DFT results

* Br8 Cs3 Cu2 Mn1 in No. 164: r2SCAN+U+rVV10 theoretical bandgap 0.0 eV
* B5 C2 N3 Na2 in No. 20: r²SCAN shear modulus 76 GPa, Young's modulus 186 GPa
* Ag2In2GeSe6 in Cc: revPBE ΔE_f -0.3 eV/atom
* Ag1 Ga3 Lu2(10-12) surface in No. 156: r²SCAN specific surface energy 1.2 J/m2
* Au4 Gd3 Y1 in No. 25: r²SCAN ⟨V_Bader⟩(Gd) 18.6 Å³, ⟨V_Bader⟩(Y) 16.3 Å³, ⟨V_Bader⟩(Au) 30.7 Å³
* Ga5 Mn1 Rh4 in No. 123: r²SCAN zz component of the Mn electric-field-gradient tensor in its principal axis system 2.95 ×10²¹ V/m², EFG asymmetry (Mn) 0.00, magnitude of e²qQ/h at the Mn site 23.5 MHz, Mn NQR frequency ν_NQR (highest line) 7.06 MHz
* Fe2 Ge1 La1 Rh2 Si3 Y1 in No. 99: r²SCAN ΔE_f -0.8 eV/atom
* Ge2 Pb1 S1 Se1 Sn2 Te3 in No. 160: r2SCAN+rVV10 theoretical minimum vertical gap between the valence and conduction bands 0.49 eV